non-crystalline Fe₅₅Zr₁₂B₃₃ was studied in r2SCAN (remark: a learned potential made the glass), where its mass density ρm equals 6.899 g/cm^3 and its formation energy per atom equals -0.112 eV per atom.
AgCdTeI (P3m1) was studied in r2SCAN+rVV10, where its mass per unit volume equals 5.67 g/cm^3, its formation energy with respect to competing phases equals 50 meV atom⁻¹ and its atomization energy per atom equals 2.49 eV per atom.
Within r2SCAN, Pb2SnTiO6 (R3m) is found to have a mass per unit volume of 8.586 g/cm^3, an a-axis length of 5.687 Å and a c of 14.02 Å.
NdFe4Sb12 (Im-3) was studied in r2SCAN, where its mass per unit volume equals 7.86 g/cm^3, its formation energy with respect to competing phases equals 63 meV atom⁻¹ and its electronic DOS g(EF) equals 0.21 per eV per atom.